DFT results

triclinic Sn4Ge4Te9S3 (P1, no. 1) was studied in rVV10, where its average distance from Te to the nearest atom equals 2.650 Å.